MACE-MPA-0 (machine-learned potential) run on KCa2InCl6 (space group R3, rhombohedral) finished: unit cell volume (hexagonal axes) = 928.2 Å³, number of atoms in the cell = 30
PBE run on NiCl2 (nickel chloride) (space group I212121, orthorhombic) finished: volume of the unit cell (Z = 4) = 334.3 Å³
r2SCAN+rVV10 run on NaAlSe2 (space group I-42d, tetragonal) finished: unit-cell volume (Z = 4) = 408.5 Å³
PBEsol run on Ti2SnN (space group P63/mmc) finished: cell volume V (Z = 2) = 113.3 Å³